Simulation summary

crystal & space group & theory & result \\
\hline
Zr2TiHfO8 & I-42m & PBEsol+U & volume of the conventional unit cell 261.9 Å³; number of atoms in the cell 24 \\
Cd2Cl3Br & P-6m2 & PBE & volume of the conventional unit cell (6 atoms) 191.1 Å³ \\
Ag2TiSeTe2 & Cmc21 & PBEsol & unit-cell volume 664.8 Å³; number of atoms in the cell 24; volume per atom 27.70 Å³ \\
Rh4PrB4 & P4_2/nmc & r2SCAN & conventional cell volume (Z = 2) 215.6 Å³ \\
AgLa3GeO7 & P6_3 & r2SCAN & unit-cell volume (24 atoms) 351.6 Å³ \\
AlGa7N8 & P3m1 & PET-OMat-S (machine-learned potential) & volume of the unit cell (16 atoms) 185.8 Å³; volume per atom 11.61 Å³ \\
Sc4Ta4Sn3Ge & I4mm & PET-OMat-S (machine-learned potential) & cell volume (24 atoms) 505.1 Å³ \\
Os2PaB2 & Fddd & PBEsol & volume of the unit cell (40 atoms) 571.6 Å³ \\
In2Ga2Sb3As & R3m & PBEsol & volume of the conventional unit cell (hexagonal axes, 24 atoms) 722.1 Å³ \\
Mo7Ta & Im-3m & PBEsol & cell volume V (16 atoms) 249.2 Å³; volume per atom 15.58 Å³ \\
Cd4HgS2Te3 & R3m & MACE-MPA-0 (machine-learned potential) & unit-cell volume (hexagonal axes) 974.2 Å³; number of atoms in the cell 30 \\
HfTiCN & R-3m & r2SCAN & conventional cell volume (hexagonal axes, 24 atoms) 263.5 Å³; volume per atom 10.98 Å³ \\
CsRb2ReO4 & I-4 & OFR2 & unit-cell volume 342.6 Å³; number of formula units Z 2 \\
Ba3C2N4 & Immm & r2SCAN & cell volume V (18 atoms) 344.2 Å³; volume per atom 19.12 Å³ \\
L12 SnPd3 & Pm-3m & HSE06 & unit cell volume (4 atoms) 63.96 Å³ \\
HfPd4Al3 & R-3m & PBEsol & unit cell volume (hexagonal axes, Z = 3) 362.0 Å³ \\